DFT results

Formula & Space group & Functional & Result \\
\hline
Li$_2$Pb$_3$PaS$_6$ & C2/m & r2SCAN & average QTAIM charge of Li 0.92 e; average QTAIM charge of Pb 1.07 e; average QTAIM charge of Pa 2.21 e; average QTAIM charge of S -1.21 e \\
K$_3$TlF$_6$ & P2$_1$/c & r2SCAN & average QTAIM charge of K 0.90 e; average QTAIM charge of Tl 1.91 e; average QTAIM charge of F -0.77 e \\
Ba$_4$AsSe$_3$ & I4/mmm & r2SCAN+rVV10 & average QTAIM charge of Ba 1.41 e; average QTAIM charge of As -1.33 e; average QTAIM charge of Se -1.43 e \\
Tl$_2$PbS$_2$ & P$\bar{3}$m1 & r2SCAN+rVV10 & average QTAIM charge of Tl 0.48 e; average QTAIM charge of Pb 1.06 e; average QTAIM charge of S -1.01 e \\
Sr$_2$LaTi$_2$O$_7$ & Cm & r2SCAN+U & average QTAIM charge of Sr 1.60 e; average QTAIM charge of La 2.09 e; average QTAIM charge of Ti 2.20 e; average QTAIM charge of O -1.39 e \\
La$_2$MgNi$_{16}$ & R3m & r2SCAN & average QTAIM charge of La 1.46 e; average QTAIM charge of Mg 1.59 e; average QTAIM charge of Ni -0.28 e \\
Ca$_3$PtSb$_2$ & Pnma & r2SCAN+rVV10 & average QTAIM charge of Ca 1.39 e; average QTAIM charge of Pt -1.41 e; average QTAIM charge of Sb -1.38 e \\
UPt$_2$Si$_2$ & P4/nmm & r2SCAN & average QTAIM charge of U 1.72 e; average QTAIM charge of Pt -1.75 e; average QTAIM charge of Si 0.89 e \\
KLiInCl$_3$ & P2$_1$/m & r2SCAN+rVV10 & average QTAIM charge of K 0.85 e; average QTAIM charge of Li 0.90 e; average QTAIM charge of In 0.75 e; average QTAIM charge of Cl -0.83 e \\
C$_2$H$_6$N$_4$S & C2/c & r2SCAN+rVV10 & average QTAIM charge of C 1.40 e; average QTAIM charge of H 0.47 e; average QTAIM charge of N -1.32 e; average QTAIM charge of S -0.35 e \\
Mg$_2$As$_2$O$_5$ & P$\bar{1}$ & r2SCAN & average QTAIM charge of Mg 1.76 e; average QTAIM charge of As 1.77 e; average QTAIM charge of O -1.41 e \\
Cd2(PO4)(OH) & P-1 & r2SCAN & average QTAIM charge of Cd 1.39 e; average QTAIM charge of H 0.61 e; average QTAIM charge of P 3.86 e; average QTAIM charge of O -1.45 e \\
Mg$_2$Rh$_2$Ge & P4/mbm & r2SCAN & average QTAIM charge of Mg 1.57 e; average QTAIM charge of Rh -1.54 e; average QTAIM charge of Ge -0.08 e \\
AuPCl4 & P21/c & r2SCAN+rVV10 & average QTAIM charge of Au 0.17 e; average QTAIM charge of P 2.00 e; average QTAIM charge of Cl -0.54 e \\
Cu$_4$GeS$_4$ & P2$_1$/c & r2SCAN & average QTAIM charge of Cu 0.51 e; average QTAIM charge of Ge 1.31 e; average QTAIM charge of S -0.83 e \\
Hf4Ni2AsP & Pm & r2SCAN & average QTAIM charge of Hf 1.52 e; average QTAIM charge of Ni -1.43 e; average QTAIM charge of As -1.55 e; average QTAIM charge of P -1.69 e \\